PBEsol+DMFT at 600 K predicts that cobalt(II) oxide (CoO) [P63/mmc, #194] (double counting: following, kelvin: 600) has a magnetic ions' share of the states at the poorer edge of the gap by DMFT, taken as 0 if there is no gap or a wide band sets it of 0.0 % and a mean lasting moment of the Co atoms by DMFT of 2.9 μB.
PBEsol+DMFT at 600 K with a fixed double counting gives CoNiH2 [R-3m] (double counting: fixed, kelvin: 600) a magnetic ions' share of the states at the poorer edge of the gap by DMFT, taken as 0 if there is no gap or a wide band sets it of 0.0 % and a mean lasting moment of the Co atoms by DMFT of 0.6 μB.
PBEsol+DMFT at 600 K with a fixed double counting predicts that Hf2FeSi2 [C2/m, #12] (double counting: fixed, kelvin: 600) has a magnetic ions' share of the states at the poorer edge of the gap by DMFT, taken as 0 if there is no gap or a wide band sets it of 0.0 % and a mean lasting moment of the Fe atoms by DMFT of 0.3 μB.
PBEsol+DMFT at 600 K predicts that BaMn2P2 [I4/mmm, #139] (double counting: following, kelvin: 600) has a magnetic ions' share of the states at the poorer edge of the gap by DMFT, taken as 0 if there is no gap or a wide band sets it of 0.0 %.
PBEsol+DMFT at 600 K with a fixed double counting predicts that Co2VSi [Fm-3m] (double counting: fixed, kelvin: 600) has a magnetic ions' share of the states at the poorer edge of the gap by DMFT, taken as 0 if there is no gap or a wide band sets it of 0.0 %.
PBEsol+DMFT at 600 K gives cobalt(II) hydroxide (Co(OH)2) [C2/m, #12] (double counting: following, kelvin: 600) a magnetic ions' share of the states at the poorer edge of the gap by DMFT, taken as 0 if there is no gap or a wide band sets it of 0.0 % and a mean lasting moment of the Co atoms by DMFT of 2.9 μB.
PBEsol+DMFT at 600 K with no U on the anions gives Cu2ZnO3 [F222, #22] (double counting: following, kelvin: 600) a magnetic ions' share of the states at the poorer edge of the gap by DMFT, taken as 0 if there is no gap or a wide band sets it of 0.0 %.
PBEsol+DMFT at 600 K with a fixed double counting gives NaFeS2 [I-42d, #122] (double counting: fixed, kelvin: 600) a magnetic ions' share of the states at the poorer edge of the gap by DMFT, taken as 0 if there is no gap or a wide band sets it of 0.0 %.
PBEsol+DMFT at 600 K with J = 0.38 eV predicts that NaTlMnO4 [P-3m1, #164] (j: 0.38, double counting: following, kelvin: 600) has a magnetic ions' share of the states at the poorer edge of the gap by DMFT, taken as 0 if there is no gap or a wide band sets it of 0.0 %.
PBEsol+DMFT at 600 K with a fixed double counting gives antiperovskite Co3ZnN (double counting: fixed, kelvin: 600) a magnetic ions' share of the states at the poorer edge of the gap by DMFT, taken as 0 if there is no gap or a wide band sets it of 0.0 %.
PBEsol+DMFT at 600 K predicts that Ni2MnF6 [P42/mnm, #136] (double counting: following, kelvin: 600) has a magnetic ions' share of the states at the poorer edge of the gap by DMFT, taken as 0 if there is no gap or a wide band sets it of 0.0 %.
PBEsol+DMFT at 600 K predicts that CsNiO2 [C2/m, #12] (double counting: following, kelvin: 600) has a magnetic ions' share of the states at the poorer edge of the gap by DMFT, taken as 0 if there is no gap or a wide band sets it of 53 %.
PBEsol+DMFT at 600 K gives PtGa2MoO6 [Cmmm, #65] (double counting: following, kelvin: 600) a magnetic ions' share of the states at the poorer edge of the gap by DMFT, taken as 0 if there is no gap or a wide band sets it of 0.0 %.
PBEsol+DMFT at 600 K with U = 4 eV gives Ba2CaMn2Bi2O2 [I4/mmm, #139] (u: 4.0, double counting: following, kelvin: 600) a magnetic ions' share of the states at the poorer edge of the gap by DMFT, taken as 0 if there is no gap or a wide band sets it of 14 %.
PBEsol+DMFT at 600 K gives Sr3CrSbO3 [P63/m, #176] (double counting: following, kelvin: 600) a magnetic ions' share of the states at the poorer edge of the gap by DMFT, taken as 0 if there is no gap or a wide band sets it of 0.0 %.
PBEsol+DMFT at 600 K with a fixed double counting predicts that Mn5RuO8 [C2/m, #12] (double counting: fixed, kelvin: 600) has a magnetic ions' share of the states at the poorer edge of the gap by DMFT, taken as 0 if there is no gap or a wide band sets it of 0.0 %.
PBEsol+DMFT at 600 K with a fixed double counting gives half-Heusler TiNiSb (double counting: fixed, kelvin: 600) a magnetic ions' share of the states at the poorer edge of the gap by DMFT, taken as 0 if there is no gap or a wide band sets it of 0.0 %.
PBEsol+DMFT at 600 K predicts that CuFeO(PO4) [C2/c, #15] (double counting: following, kelvin: 600) has a magnetic ions' share of the states at the poorer edge of the gap by DMFT, taken as 0 if there is no gap or a wide band sets it of 6 %.
PBEsol+DMFT at 1200 K with a fixed double counting predicts that Mn2Co4InSb [P4/mmm] (double counting: fixed, kelvin: 1200) has a magnetic ions' share of the states at the poorer edge of the gap by DMFT, taken as 0 if there is no gap or a wide band sets it of 0.0 %.
PBEsol+DMFT at 600 K predicts that Sr2MnWO6 [P21/c, #14] has a magnetic ions' share of the states at the poorer edge of the gap by DMFT, taken as 0 if there is no gap or a wide band sets it of 0.0 % and a mean lasting moment of the Mn atoms by DMFT of 4.8 μB.
PBEsol+DMFT at 600 K with a fixed double counting predicts that Fe2CoGa [F-43m] (double counting: fixed, kelvin: 600) has a magnetic ions' share of the states at the poorer edge of the gap by DMFT, taken as 0 if there is no gap or a wide band sets it of 0.0 %.
PBEsol+DMFT at 600 K predicts that CrSiO3(OH) [Pm, #6] (double counting: following, kelvin: 600) has a magnetic ions' share of the states at the poorer edge of the gap by DMFT, taken as 0 if there is no gap or a wide band sets it of 80 %.
PBEsol+DMFT at 600 K gives Cr3O5 [C2/c, #15] (double counting: following, kelvin: 600) a magnetic ions' share of the states at the poorer edge of the gap by DMFT, taken as 0 if there is no gap or a wide band sets it of 0.0 % and a mean lasting moment of the Cr atoms by DMFT of 2.6 μB.
PBEsol+DMFT at 600 K gives alpha-trimanganese tetraoxide (double counting: following, kelvin: 600) a magnetic ions' share of the states at the poorer edge of the gap by DMFT, taken as 0 if there is no gap or a wide band sets it of 62 % and a mean lasting moment of the Mn atoms by DMFT of 4.2 μB.
PBEsol+DMFT at 600 K predicts that Rb2NiPdF6 [P4/mmm, #123] (double counting: following, kelvin: 600) has a magnetic ions' share of the states at the poorer edge of the gap by DMFT, taken as 0 if there is no gap or a wide band sets it of 83 %.
PBEsol+DMFT at 600 K with J = 0.3 eV gives NiPdO2 [R-3m, #166] (j: 0.3, double counting: following, kelvin: 600) a magnetic ions' share of the states at the poorer edge of the gap by DMFT, taken as 0 if there is no gap or a wide band sets it of 0.0 %.
PBEsol+DMFT at 600 K with a fixed double counting gives gamma′-Fe4N [Pm-3m] (double counting: fixed, kelvin: 600) a magnetic ions' share of the states at the poorer edge of the gap by DMFT, taken as 0 if there is no gap or a wide band sets it of 0.0 %.
PBEsol+DMFT at 600 K with a fixed double counting predicts that Co2Ni5Si [I4/mmm, #139] (double counting: fixed, kelvin: 600) has a magnetic ions' share of the states at the poorer edge of the gap by DMFT, taken as 0 if there is no gap or a wide band sets it of 0.0 % and a mean lasting moment of the Co atoms by DMFT of 1.1 μB.
PBEsol+DMFT at 600 K predicts that Li8Fe3N6 [C2/c, #15] (double counting: following, kelvin: 600) has a magnetic ions' share of the states at the poorer edge of the gap by DMFT, taken as 0 if there is no gap or a wide band sets it of 0.0 %.
PBEsol+DMFT at 600 K gives MnO(OH) [Pnma] a magnetic ions' share of the states at the poorer edge of the gap by DMFT, taken as 0 if there is no gap or a wide band sets it of 69 % and a mean lasting moment of the Mn atoms by DMFT of 3.9 μB.
PBEsol+DMFT at 600 K gives YMnI [P-3m1] (double counting: following, kelvin: 600) a magnetic ions' share of the states at the poorer edge of the gap by DMFT, taken as 0 if there is no gap or a wide band sets it of 0.0 %.
PBEsol+DMFT at 600 K predicts that K2MgCrF6 [P4/mmm, #123] (double counting: following, kelvin: 600) has a magnetic ions' share of the states at the poorer edge of the gap by DMFT, taken as 0 if there is no gap or a wide band sets it of 92 %.